Computed values

When YCu6Au6 (space group Immm, No. 71) is calculated with r²SCAN, the enthalpy of formation is -0.27 eV atom⁻¹. When CrB3 (space group R-3m, No. 166) is calculated with r²SCAN, the enthalpy of formation is -0.23 eV atom⁻¹.